First-principles data

W5Fe in P4/mmm, #123 | MACE-MPA-0 (machine-learned potential) | lowest optical phonon at the zone centre (negative if imaginary): 73.19 cm⁻¹
glassy Si22.6Ca11.3Al3.8O62.3 | r²SCAN with HSE06's shift (remark: a learned potential made the glass) | computed Tauc gap: 6.579 eV | refractive index at 633 nm: 1.585
Co4GaS8 in F-43m | r²SCAN | absorption of a small sphere in water (400 to 700 nm): 15 μm²/μm³ | absorption of a small sphere in water (700 to 1350 nm): 3.1 μm²/μm³
LaPd6Si4 in P-6m2, #187 | r²SCAN | plasma energy (a): 3.3 eV | plasma energy (c): 4.4 eV
Zn2CrTa2O8 in P-1, #2 | r²SCAN+U | nearest neighbours (Ta–O): 1.83 Å | nearest neighbours (Zn–O): 1.95 Å | nearest neighbours (Cr–O): 2.01 Å
LiSmGe in P-62m, #189, hole carriers | HSE | Seebeck coefficient at 900 K (doping 1e+21 per cm³): 107 μV/K
BaIn2PbCl6 in R3, #146 | GGA-PBEsol | lowest optical phonon at the zone centre (negative if imaginary): 40.24 cm⁻¹ | mean electronic relative permittivity: 3.736 | long-wavelength refractive index (mean over directions): 1.933 | birefringence (extraordinary less ordinary index): -0.035
Sr2GaNbO6 in I4/m, #87 | r²SCAN | electron Frohlich coupling: 3.83 | electron polaron binding: 298 meV | electron polaron mass: 5.8 m_e | hole Frohlich coupling: 3.79 | hole polaron binding: 294 meV